Computed values

Ag4TeSe5 (I4/m, tetragonal) by DFT-r2SCAN -> unit cell volume 437.2 Å³, number of formula units Z 2
Ba3TiTe5 (Imm2) by r²SCAN+rVV10 -> unit cell volume (72 atoms) 2395 Å³
CoRuAlSi (P4mm, tetragonal) by DFT-r2SCAN -> volume of the conventional unit cell (Z = 1) 47.44 Å³
PdNi3Ge4 (Pm, monoclinic) by DFT-PBE -> unit cell volume 117.2 Å³, number of atoms in the cell 8
Ga4P2AsSb (I-42m) by GFN1-xTB (tight binding) -> unit-cell volume 388.4 Å³, number of atoms in the cell 16
YZrFe8B2 (P6/mmm) by DFT-r2SCAN -> conventional cell volume 152.4 Å³, number of atoms in the cell 12, volume per atom 12.70 Å³
Be2CoO3 (Cmc21) by r²SCAN+U -> volume of the conventional unit cell (Z = 4) 197.5 Å³
Ta3Nb2C5 (Cm, monoclinic) by DFT-PBEsol -> unit cell volume 226.7 Å³, number of formula units Z 2